DFT results

We ran r²SCAN+rVV10 with independent particles and HSE06's gap, where absorption reaches 1 per μm on Cu2GaAlTe4 (I-4) (gap: HSE06, wavelength: 589, thickness: 500) (remark: by direct transitions alone, 0.19 eV above the indirect gap) and found that its E(α = 1 μm⁻¹) is 1.78 eV.
We ran r²SCAN with independent particles and G0W0's gap, where absorption reaches 1 per μm on α-gallia (R-3c, #167) (gap: G0W0, wavelength: 193, thickness: 500) (remark: by direct transitions alone, 0.27 eV above the indirect gap) and found that its E(α = 1 μm⁻¹) is 5.49 eV.
We ran r²SCAN with independent particles and G0W0's gap, where absorption reaches 1 per μm on CdAlSbS (R3m, #160) (remark: 0.98 eV above the gap) and found that its E(α = 1 μm⁻¹) is 2.26 eV.
When pyrophanite (manganese(II) titanate) is calculated with r²SCAN+U with independent particles and r²SCAN+U's gap, where absorption reaches 1 per μm (remark: by direct transitions alone, 0.06 eV above the indirect gap), the E(α = 1 μm⁻¹) is 2.70 eV.